{"compound": "Na6InBr8", "space_group": "Fm-3m", "method": "r2SCAN+rVV10", "energy above hull (E_hull) [meV per atom]": 40, "energy of cohesion [eV per atom]": 3.00, "density ρ [g/cm³]": 3.61}
{"compound": "RbSnI2Br", "space_group": "P21/m", "method": "r2SCAN+rVV10", "energy above hull (E_hull) [meV per atom]": 47, "energy of cohesion [eV per atom]": 2.82, "density ρ [g/cm³]": 4.19, "SOC-corrected formation energy [eV per atom]": -1.070}
{"compound": "Mn2TiS6", "space_group": "C2/m", "method": "r2SCAN+rVV10", "energy above hull (E_hull) [meV per atom]": 14, "energy of cohesion [eV per atom]": 4.39, "density ρ [g/cm³]": 3.41}
{"compound": "Ba6ThO8", "space_group": "Fm-3m", "method": "r2SCAN", "energy above hull (E_hull) [meV per atom]": 32, "energy of cohesion [eV per atom]": 5.75, "density ρ [g/cm³]": 5.93, "SOC-corrected formation energy [eV per atom]": -3.027}
{"compound": "Cs3U2O6(AsO4)", "space_group": "C2/c", "method": "r2SCAN", "energy above hull (E_hull) [meV per atom]": 0.0, "energy of cohesion [eV per atom]": 5.42, "density ρ [g/cm³]": 5.60, "SOC-corrected formation energy [eV per atom]": -2.675}
{"compound": "K2LiSbS4", "space_group": "I-42m", "method": "r2SCAN+rVV10", "energy above hull (E_hull) [meV per atom]": 8, "energy of cohesion [eV per atom]": 3.37, "density ρ [g/cm³]": 2.85, "SOC-corrected formation energy [eV per atom]": -1.044}
{"compound": "Ca4SeS3", "space_group": "P4/mmm", "method": "r2SCAN", "energy above hull (E_hull) [meV per atom]": 10, "energy of cohesion [eV per atom]": 4.88, "density ρ [g/cm³]": 2.92}
{"compound": "FrCuHfSe3", "space_group": "P21/m", "method": "r2SCAN+rVV10", "energy above hull (E_hull) [meV per atom]": 0.0, "density ρ [g/cm³]": 7.02, "SOC-corrected formation energy [eV per atom]": -1.282}
{"compound": "BaAgNbSe4", "space_group": "P21/m", "method": "r2SCAN+rVV10", "energy above hull (E_hull) [meV per atom]": 70, "energy of cohesion [eV per atom]": 4.38, "density ρ [g/cm³]": 5.42}
{"compound": "KInO", "space_group": "C2/m", "method": "r2SCAN+rVV10", "energy above hull (E_hull) [meV per atom]": 44, "energy of cohesion [eV per atom]": 3.43, "density ρ [g/cm³]": 4.23}
{"compound": "Na2HgMnCl6", "space_group": "P21/c", "method": "r2SCAN+U", "energy above hull (E_hull) [meV per atom]": 32, "density ρ [g/cm³]": 3.69, "SOC-corrected formation energy [eV per atom]": -1.529}
{"compound": "Sr2P3", "space_group": "P21/c", "method": "r2SCAN+rVV10", "energy above hull (E_hull) [meV per atom]": 28, "energy of cohesion [eV per atom]": 3.98, "density ρ [g/cm³]": 3.63}
{"compound": "K2Cr2GeS6", "space_group": "C2/m", "method": "r2SCAN", "energy above hull (E_hull) [meV per atom]": 44, "energy of cohesion [eV per atom]": 3.80, "density ρ [g/cm³]": 3.08}
{"compound": "Nd3CoAlS7", "space_group": "P63", "method": "r2SCAN", "remark": "4f levels left out", "energy above hull (E_hull) [meV per atom]": 12, "density ρ [g/cm³]": 4.69, "net non-4f magnetic moment [μB per formula unit]": 0.00}
{"compound": "C4H4CuN4O6", "space_group": "Pmna", "method": "r2SCAN+rVV10", "energy above hull (E_hull) [meV per atom]": 595, "energy of cohesion [eV per atom]": 4.46, "density ρ [g/cm³]": 2.28}
{"compound": "Cu2InAlSe4", "space_group": "I-4", "method": "r2SCAN", "energy above hull (E_hull) [meV per atom]": 4, "energy of cohesion [eV per atom]": 3.64, "density ρ [g/cm³]": 5.27}